formula	symmetry	theory	remark	result
Y3Co3Sn	Cmcm	r²SCAN	doubtful	cell volume 569.3 Å³; number of formula units Z 4
AlGa3O6	R3	PBE+D3	-	cell volume (hexagonal axes) 288.1 Å³; number of formula units Z 3
platinum manganese	P4/mmm	PBE+rVV10L	-	cell volume 28.83 Å³; number of atoms in the cell 2; volume per atom 14.41 Å³
CaSn2	P-3m1	GGA-PBEsol	-	cell volume 87.96 Å³; number of formula units Z 1